DFT results

Crystal  Space group  Method  Result
ordered W0.5Mo0.5Te0.5Se0.5S  P3m1, no. 156  r2SCAN+rVV10  energy above hull (E_hull) 94 meV/atom; cohesive energy per atom 4.92 eV atom⁻¹; DOS at the Fermi level 0.06 per eV per atom; γ_band 0.45 mJ/(mol K²); mass density 7.47 g/cc; ΔEf with SOC -0.614 eV atom⁻¹
Sn3W(PO4)6  R3  r²SCAN  50 K vibrational entropy 41 J/(mol K); 100 K vibrational entropy 143 J/(mol K); 200 K vibrational entropy 360 J/(mol K); 298 K vibrational entropy 551 J/(mol K); 600 K vibrational entropy 1000 J/(mol K); 1000 K vibrational entropy 1391 J/(mol K)
La3RhIn3Sn2 intermetallic  P-62m, no. 189  PBEsol+DMFT  γ 8.883 mJ/(mol K²)
CoSn2 intermetallic  Fm-3m, no. 225  PBEsol+DMFT  γ 4.632 mJ/(mol K²)
Rh3PtGa intermetallic  C2/c, no. 15  r²SCAN  energy above hull (E_hull) 46 meV/atom; cohesive energy per atom 5.25 eV atom⁻¹; DOS at the Fermi level 1.07 per eV per atom; γ_band 12.55 mJ/(mol K²); mass density 13.53 g/cc; ΔEf with SOC -0.282 eV atom⁻¹
Ba3Mg2P4  C2/m  r2SCAN+rVV10  energy above hull (E_hull) 7 meV/atom; cohesive energy per atom 3.90 eV atom⁻¹; DOS at the Fermi level 0.017 per eV per atom; γ_band 0.36 mJ/(mol K²); mass density 3.97 g/cc
Ti4CuAu intermetallic  P4/mmm, no. 123  r²SCAN  energy above hull (E_hull) 64 meV/atom; cohesive energy per atom 4.58 eV atom⁻¹; DOS at the Fermi level 0.46 per eV per atom; γ_band 6.60 mJ/(mol K²); mass density 7.78 g/cc; ΔEf with SOC -0.253 eV atom⁻¹
Rh8Pt  I4/mmm  r²SCAN  energy above hull (E_hull) 0.0 meV/atom; cohesive energy per atom 5.48 eV atom⁻¹; DOS at the Fermi level 1.32 per eV per atom; γ_band 28.08 mJ/(mol K²); mass density 13.53 g/cc; ΔEf with SOC -0.014 eV atom⁻¹
Ca4SiP4  P42/nmc, no. 137  r²SCAN  Cv(50 K) 39.6 J/(mol K); Cv(100 K) 114.3 J/(mol K); Cv(200 K) 180.0 J/(mol K); Cv(298 K) 201.6 J/(mol K); Cv(600 K) 218.7 J/(mol K); Cv(1000 K) 222.3 J/(mol K)
La2Li2Sb2O  I4/mmm, no. 139  r²SCAN  energy above hull (E_hull) 65 meV/atom; cohesive energy per atom 4.41 eV atom⁻¹; DOS at the Fermi level 0.011 per eV per atom; γ_band 0.21 mJ/(mol K²); mass density 5.44 g/cc; ΔEf with SOC -1.704 eV atom⁻¹
strontium copper tin antimonide (Sr2Cu4SnSb3)  P-4m2, no. 115  r²SCAN  energy above hull (E_hull) 14 meV/atom; cohesive energy per atom 3.50 eV atom⁻¹; DOS at the Fermi level 0.33 per eV per atom; γ_band 7.8 mJ/(mol K²); mass density 6.81 g/cc; ΔEf with SOC -0.492 eV atom⁻¹
Hf2FeCo intermetallic  Fm-3m, no. 225  r²SCAN  energy above hull (E_hull) 24 meV/atom; cohesive energy per atom 5.81 eV atom⁻¹; DOS at the Fermi level 0.43 per eV per atom; γ_band 4.04 mJ/(mol K²); mass density 12.49 g/cc; ΔEf with SOC -0.290 eV atom⁻¹